With r²SCAN+rVV10, we obtain for Fm-3m AcH2(111) on P-3m1 MgBr2(0001) a shortest nearest-neighbour distance across the interface of 2.99 Å and an interface dipole barrier of -0.0405 eV. With r²SCAN+rVV10, we obtain for Ag$_{2}$SnSe$_{3}$ (#43) a formation energy from the elements of -0.27 eV/atom. Calculations on Rb$_{3}$CePu$_{2}$Se$_{6}$ (#12) with r²SCAN+rVV10 yield an energy separation to the next valence band of the same spin of 0.39 eV and an energy spacing ΔE between the α- and β-spin valence-band tops of 1.63 eV. With r²SCAN+U, we obtain for Ba$_{2}$Sr$_{2}$La$_{2}$Cu$_{6}$O$_{13}$ (#42) a Ba-site V$_{zz}$ of 11.0 ×10²¹ V/m², an EFG asymmetry (Ba) of 0.08, a magnitude of the Ba quadrupole coupling constant of 62.9 MHz, a highest nuclear quadrupole resonance frequency of barium of 31.5 MHz, a Sr-site V$_{zz}$ of -5.61 ×10²¹ V/m² and an EFG asymmetry (Sr) of 0.60. With OFR2, we obtain for V$_{3}$Fe$_{4}$Ga (#166) a volumetric mass density of 8.07 g/cm3 and a total density of states (TDOS) at E$_{F}$ of 0.92 per eV per atom. With Boltzmann equation in r²SCAN+rVV10, we obtain for W2Si3P6Se (P3m1) (temperature: 300) a lattice thermal conductivity (κ$_{xx}$ + κ$_{yy}$ + κ$_{zz}$)/3 at room temperature (r2SCAN, BTE) of 53.47 W/m·K, a mean fractional phonon linewidth ⟨Γ/ω⟩ at room temperature from vdW-corrected r²SCAN of 0.3 % and a wave-like tunneling fraction of the lattice thermal conductivity at room temperature from the Boltzmann transport equation with r2SCAN of 0.00 %. Calculations on electrons as charge carriers in AgAlSnSe$_{4}$ (#82) with r²SCAN + spin-orbit coupling yield a 600 K Seebeck coefficient when doped to 1e+18 carriers per cubic centimeter of -396 μV/K, a 600 K Seebeck coefficient when doped to 1e+19 carriers per cubic centimeter of -210 μV/K, a 600 K Seebeck coefficient when doped to 1e+20 carriers per cubic centimeter of -101 μV/K and a 600 K Seebeck coefficient when doped to 1e+21 carriers per cubic centimeter of -67 μV/K. With r²SCAN+rVV10, we obtain for Fm-3m Au(100) on C2/c Li3TaO4(001), fit 2 a shortest nearest-neighbour distance across the interface of 2.48 Å and an interface dipole barrier of 1.08 eV.